When La4Rh4InGa (#12) is calculated with SevenNet-l3i5 (machine-learned potential) (remark: doubtful: the cell and its end members may not have kept one structure), the enthalpy of mixing ΔH_mix from the Cmce end members La2Rh2Ga and La2Rh2In is -0.423 meV/atom.